First-principles data

PBEsol predicts that Li$_{2}$Ni$_{2}$TeO$_{6}$ (C2/m, No. 12) (remark: not the ground state) has a mean distance from the Li site to its 4 nearest neighbours of 2.144 Å.